Computed values

Q: What does r2SCAN meta-GGA give for ordered IrGa$_{0.25}$Al$_{0.75}$ (space group P4/mmm)?
A: The lightness (L*) is 72, the CIE a* is 2, the CIELAB b* is 3 and the metric chroma C*$_{ab}$ is 4.

Task: estimate the r2SCAN meta-GGA result for FeCu3Al6 (space group P3m1).
Answer: ρλ product along the least favorable axis 67.2 ×10⁻¹⁶ Ω m²

Task: estimate the r²SCAN+U+rVV10 result for RaFe2O3(OH)2·9H2O (space group P-1).
Answer: mean atomic volume 8.4 Å³/atom

Q: What does PBEsol+D3(BJ) give for NaBSe2 (space group I-42d) (on the lattice of AgBSe2)?
A: The computed lowest direct bandgap is 2.525 eV.

Q: What does HSEsol give for ZnY$_{3}$N (space group Pm-3m)?
A: The compression modulus is 90 GPa.

Task: estimate the r²SCAN+rVV10 with HSE06 band edges result for N on Se's site in Mg4ZnSe5 (space group R3m) (site 3a at 0 0 0.75) (remark: further charges may be stable).
Answer: number of unpaired spins in charge state 0 1 and number of unpaired spins in charge state -1 0.00

Q: What does HSE06 hybrid DFT give for RbCu$_{2}$SnCl$_{8}$ (space group P-1)?
A: The maximum absolute site-projected moment within Cu spheres is 0.36 μB.

Task: estimate the r2SCAN meta-GGA result for Ca$_{2}$InIrO$_{6}$ (space group P2$_{1}$/c).
Answer: Weiss temperature θ$_{W}$ -65 K